First-principles data

[r²SCAN+rVV10] Si0.83Al0.17O1.92 glass (remark: a learned potential made the glass): Cahill minimum lattice thermal conductivity at 300 K = 1.1 W/(m·K), high-temperature k_min from the Cahill model = 1.2 W/(m·K), longitudinal acoustic velocity = 5.94 km s⁻¹, shear-wave velocity VS = 3.55 km s⁻¹
[r²SCAN+rVV10] hafnium lanthanum scandium oxynitride glass (La/(Hf+La+Sc) = 0.29, Sc/(Hf+La+Sc) = 0.2, N/(N+O) = 0.5) (remark: a learned potential made the glass): Cahill minimum lattice thermal conductivity at 300 K = 0.83 W/(m·K), high-temperature k_min from the Cahill model = 0.91 W/(m·K), longitudinal acoustic velocity = 4.81 km s⁻¹, shear-wave velocity VS = 2.44 km s⁻¹
[r²SCAN+rVV10] Si0.24Te0.26Se0.5 glass (remark: a learned potential made the glass; its conductivities tend to be high): Cahill minimum lattice thermal conductivity at 300 K = 0.23 W/(m·K), high-temperature k_min from the Cahill model = 0.23 W/(m·K), longitudinal acoustic velocity = 2.05 km s⁻¹, shear-wave velocity VS = 1.10 km s⁻¹
[r²SCAN+rVV10] Si0.47N0.43O0.1 glass (density 2.877 g/cm³) (remark: a learned potential made the glass): Cahill minimum lattice thermal conductivity at 300 K = 1.5 W/(m·K), high-temperature k_min from the Cahill model = 2.2 W/(m·K), longitudinal acoustic velocity = 9.32 km s⁻¹, shear-wave velocity VS = 5.49 km s⁻¹
[r²SCAN+rVV10] Si0.58Ca0.42O1.58 glass (remark: a learned potential made the glass): Cahill minimum lattice thermal conductivity at 300 K = 1.0 W/(m·K), high-temperature k_min from the Cahill model = 1.2 W/(m·K), longitudinal acoustic velocity = 5.96 km s⁻¹, shear-wave velocity VS = 3.23 km s⁻¹
[r²SCAN+rVV10] Si-C-H glass (7 at.% C and 5 at.% H, balance Si, density 2.243 g/cm³) (remark: a learned potential made the glass): Cahill minimum lattice thermal conductivity at 300 K = 1.1 W/(m·K), high-temperature k_min from the Cahill model = 1.3 W/(m·K), longitudinal acoustic velocity = 7.66 km s⁻¹, shear-wave velocity VS = 4.49 km s⁻¹
[r²SCAN+rVV10] As0.13Se0.56S0.31 glass (remark: a learned potential made the glass; its conductivities tend to be high): Cahill minimum lattice thermal conductivity at 300 K = 0.25 W/(m·K), high-temperature k_min from the Cahill model = 0.25 W/(m·K), longitudinal acoustic velocity = 2.09 km s⁻¹, shear-wave velocity VS = 1.08 km s⁻¹
[r²SCAN+rVV10] Pb0.5Ta0.5O1.75 glass (remark: a learned potential made the glass): Cahill minimum lattice thermal conductivity at 300 K = 0.47 W/(m·K), high-temperature k_min from the Cahill model = 0.48 W/(m·K), longitudinal acoustic velocity = 2.75 km s⁻¹, shear-wave velocity VS = 1.45 km s⁻¹
[r²SCAN+rVV10] B-N-H glass (23 at.% N and 22 at.% H, balance B, density 2.413 g/cm³) (remark: a learned potential made the glass): Cahill minimum lattice thermal conductivity at 300 K = 2.0 W/(m·K), high-temperature k_min from the Cahill model = 4.4 W/(m·K), longitudinal acoustic velocity = 12.4 km s⁻¹, shear-wave velocity VS = 7.45 km s⁻¹
[r²SCAN+rVV10] In0.13Se0.87 glass (remark: a learned potential made the glass; its conductivities tend to be high): Cahill minimum lattice thermal conductivity at 300 K = 0.26 W/(m·K), high-temperature k_min from the Cahill model = 0.26 W/(m·K), longitudinal acoustic velocity = 2.18 km s⁻¹, shear-wave velocity VS = 1.16 km s⁻¹
[r²SCAN+rVV10] amorphous Zr90Ge5Te5 oxide (remark: a learned potential made the glass): Cahill minimum lattice thermal conductivity at 300 K = 1.1 W/(m·K), high-temperature k_min from the Cahill model = 1.2 W/(m·K), longitudinal acoustic velocity = 5.89 km s⁻¹, shear-wave velocity VS = 3.05 km s⁻¹
[r²SCAN+rVV10] amorphous Sn45In42Zn13 oxide (remark: a learned potential made the glass): Cahill minimum lattice thermal conductivity at 300 K = 0.92 W/(m·K), high-temperature k_min from the Cahill model = 1.0 W/(m·K), longitudinal acoustic velocity = 5.16 km s⁻¹, shear-wave velocity VS = 2.50 km s⁻¹